DFT results

Calculations on orthorhombic MgPt2In in Pmm2 with HSE yield a unit cell volume of 66.74 Å³, a number of formula units Z of 1 and a volume per atom of 16.68 Å³.
With r2SCAN+rVV10, we obtain for orthorhombic CmTeI in Pmmn a unit cell volume (6 atoms) of 238.3 Å³.
With PET-OMAD-S (machine-learned potential), we obtain for tetragonal Ag2AuIn in P4/mmm a unit cell volume (Z = 1) of 71.21 Å³.
With PBEsol+D3(BJ)-ATM, we obtain for tetragonal NaMgAs in P4/nmm a unit cell volume of 129.8 Å³ and a number of formula units Z of 2.
Calculations on Pb2BrCl3 in Pmc21 with r2SCAN+rVV10 yield a unit cell volume of 359.3 Å³ and a number of atoms in the cell of 12.
With DFT-LDA, we obtain for tetragonal Cr6MnCoSn4 in I4mm a unit cell volume (24 atoms) of 324.2 Å³.
Calculations on monoclinic Ca6Ni2Sn7 in C2/m with GGA-PBE yield a unit cell volume of 795.0 Å³, a number of atoms in the cell of 30 and a volume per atom of 26.50 Å³.
Calculations on rhombohedral indium sulfide (In2S3) in R-3m with PBE+D3(BJ) yield a unit cell volume (hexagonal axes, 15 atoms) of 331.4 Å³.
With rev-vdW-DF2, we obtain for cubic iron selenide (FeSe) in F-43m (remark: not the ground state) a unit cell volume of 144.6 Å³, a number of atoms in the cell of 8 and a volume per atom of 18.07 Å³.
With r²SCAN, we obtain for cubic NaTaO3 in Pm-3m a unit cell volume (5 atoms) of 61.35 Å³.
Calculations on trigonal HgAs2O6 in P-31m with GGA-PBEsol yield a unit cell volume of 104.5 Å³, a number of formula units Z of 1 and a volume per atom of 11.61 Å³.
With EAM (force field), we obtain for Al3Ni in Pm-3m a unit cell volume of 54.94 Å³ and a number of atoms in the cell of 4.